rhombohedral intermetallic Sr2Ir3Cu in No. 166 was studied in PET-OMat-S (machine-learned potential), where its lowest Γ-point phonon frequency excluding acoustic modes (imaginary reported as negative) equals 36.15 cm⁻¹.
a (10-12)-oriented hexagonal intermetallic Nb2Fe3Co surface in No. 194 was studied in r²SCAN, where its work function equals 3.97 eV.